Simulation summary

r2SCAN meta-GGA run on B2 TiRu (space group Pm-3m) finished: phonon-limited resistivity at 300 K = 5.3 μΩ cm